Calculated properties

Formula  Space group  Theory  Result
Sc<sub>6</sub>AuGa<sub>5</sub>  Cmmm, no. 65  r2SCAN meta-GGA  elastic constant C<sub>44</sub> 65.8 GPa; elastic constant C<sub>55</sub> 67.1 GPa; elastic constant C<sub>66</sub> 11.2 GPa
Cu<sub>2</sub>B<sub>2</sub>Se<sub>3</sub>S  C2, no. 5  r2SCAN meta-GGA  elastic constant C<sub>11</sub> 177 GPa; elastic constant C<sub>12</sub> 78.5 GPa; elastic constant C<sub>13</sub> 54.6 GPa; elastic constant C<sub>22</sub> 161 GPa; elastic constant C<sub>23</sub> 76.0 GPa; elastic constant C<sub>33</sub> 174 GPa